First-principles data

HSE06 gives GeO₅SrV (No. 15) an electronic permittivity of 4.34, a refractive index of 2.08, a birefringence of 0.322, a reflectance below the gap of 0.123 and an electronic polarisability of 12.6 Å³ per formula unit. r2SCAN+rVV10 gives CaCdCl₂H₂O₂ (No. 156) an electron effective mass of 0.49 m_e. r2SCAN predicts that Au₇Ca₃Sn₃ (No. 176) has a field gradient Vzz (Ca) of -2.11 ×10²¹ V/m², a field gradient's asymmetry (Ca) of 0.11, a quadrupole coupling size (Ca) of 2.08 MHz and a highest NQR line (Ca) of 0.446 MHz. r2SCAN+SOC predicts that CsNa₂O₄Ta (No. 121) has a valence spin splitting of 0.00 meV and a conduction spin splitting of 0.00 meV.